Na2TaNbO6 (Imm2) was studied in DFT (PBEsol), where its unit-cell volume equals 246.5 Å³ and its number of atoms in the cell equals 20.
Within MACE-MPA-0 (machine-learned potential), chalcopyrite zinc germanium diphosphide (I-42d, tetragonal) is found to have a unit-cell volume (16 atoms) of 329.2 Å³.
Within vdW-DF2, monoclinic Ni4CoSi10 (C2/m, monoclinic) is found to have a unit-cell volume (Z = 2) of 433.7 Å³.
tetragonal BiSc3Ba (I4/mmm, tetragonal) was studied in r²SCAN+rVV10, where its unit-cell volume (20 atoms) equals 616.6 Å³ and its volume per atom equals 30.83 Å³.
Within DFT (LDA), hexagonal Co7Ge4 (P-6m2, hexagonal) is found to have a unit-cell volume (11 atoms) of 126.5 Å³ and a volume per atom of 11.50 Å³.
Within DFT (LDA), hexagonal AlHf4N3 (P6_3/mmc, hexagonal) is found to have a unit-cell volume of 209.1 Å³ and a number of formula units Z of 2.
YAl2InN4 (Cmmm) was studied in revTPSS, where its unit-cell volume (16 atoms) equals 183.5 Å³.
Within MACE-MPA-0 (machine-learned potential), tetragonal Fe2CrCSn (P4/mmm, tetragonal) is found to have a unit-cell volume of 59.75 Å³ and a number of atoms in the cell of 5.
CdHg3S2Te2 (R3m) was studied in Stillinger-Weber (force field), where its unit-cell volume (hexagonal axes, 24 atoms) equals 698.5 Å³.
Within DFT (PBEsol), monoclinic NiPtTi2Si2 (P2_1/m, monoclinic) is found to have a unit-cell volume (12 atoms) of 164.2 Å³.
monoclinic HgSn5Se6 (C2/m, monoclinic) was studied in PET-MAD-S 1.6 (machine-learned potential), where its unit-cell volume equals 639.5 Å³ and its number of atoms in the cell equals 24.
orthorhombic PtRhIrTi (Pmmm, orthorhombic) was studied in PET-MAD-S 1.6 (machine-learned potential), where its unit-cell volume equals 57.51 Å³, its number of atoms in the cell equals 4 and its volume per atom equals 14.38 Å³.
Within DFT (PBEsol), trigonal ScLu2Li3S6 (P-31m, trigonal) is found to have a unit-cell volume (12 atoms) of 221.3 Å³ and a volume per atom of 18.44 Å³.
rhombohedral HgZnSeTe (R3m, rhombohedral) was studied in DFT (r2SCAN), where its unit-cell volume (hexagonal axes) equals 347.6 Å³ and its number of formula units Z equals 3.
monoclinic ReLi3N3 (P2_1/c, monoclinic) was studied in DFT (r2SCAN), where its unit-cell volume equals 324.2 Å³ and its number of formula units Z equals 4.
Within SevenNet-0 (machine-learned potential), tetragonal VBa3O5 (I4/mcm, tetragonal) is found to have a unit-cell volume of 660.3 Å³, a number of formula units Z of 4 and a volume per atom of 18.34 Å³.
Y2HfGa5 (I4mm) was studied in DFT (r2SCAN), where its unit-cell volume equals 317.5 Å³ and its number of formula units Z equals 2.
tetragonal CuAg2 (P4/nmm, tetragonal) was studied in EAM (force field), where its unit-cell volume equals 93.61 Å³ and its number of atoms in the cell equals 6.
trigonal yttrium(III) fluoride (YF3) (P-3m1, trigonal) was studied in RPBE, where its unit-cell volume equals 61.21 Å³, its number of atoms in the cell equals 4 and its volume per atom equals 15.30 Å³.
orthorhombic Pd5Mn (Amm2, orthorhombic) was studied in DFT (PBEsol), where its unit-cell volume (12 atoms) equals 173.6 Å³ and its volume per atom equals 14.47 Å³.
Within DFT (r2SCAN), cubic SnCoFeHf (F-43m, cubic) is found to have a unit-cell volume (Z = 4) of 243.7 Å³.
monoclinic aluminum trichloride (AlCl3) (C2/m, monoclinic) was studied in PBE+D3(BJ), where its unit-cell volume (16 atoms) equals 353.7 Å³.
monoclinic AlInSe3 (Cc, monoclinic) was studied in r²SCAN+SOC, where its unit-cell volume (20 atoms) equals 554.8 Å³.
trigonal Fe2Bi2Na2O7 (P-3m1, trigonal) was studied in PBE+U, where its unit-cell volume (13 atoms) equals 247.0 Å³.
trigonal Zr2MoC2N (P3m1, trigonal) was studied in DFT (PBEsol), where its unit-cell volume equals 69.50 Å³ and its number of formula units Z equals 1.
Within DFT (PBEsol), trigonal AlScY2In4N8 (P3m1, trigonal) is found to have a unit-cell volume of 243.5 Å³ and a number of formula units Z of 1.
GeSi5N8 (I-4) was studied in PET-OMat-S (machine-learned potential), where its unit-cell volume (28 atoms) equals 281.7 Å³ and its volume per atom equals 10.06 Å³.
Within DFT (r2SCAN), cubic rhodium ditelluride (RhTe2) (Fm-3m, cubic) is found to have a unit-cell volume (Z = 4) of 287.3 Å³ and a volume per atom of 23.94 Å³.
Within DFT (r2SCAN), orthorhombic monocalcium gallate (CaGa2O4) (Ama2, orthorhombic) is found to have a unit-cell volume of 382.8 Å³ and a number of atoms in the cell of 28.
rhombohedral ordered SrTe0.25Se0.75 (R-3m, rhombohedral) was studied in PET-MAD-S 1.6+D3(BJ) (machine-learned potential), where its unit-cell volume (hexagonal axes, 24 atoms) equals 762.7 Å³.
Within optB86b-vdW, tetragonal silver gallium diselenide (AgGaSe2) (P-4m2, tetragonal) is found to have a unit-cell volume of 100.0 Å³ and a number of atoms in the cell of 4.
Within r²SCAN+D3(BJ)-ATM, Sc2AsPS8 (P1) is found to have a unit-cell volume (Z = 1) of 270.2 Å³.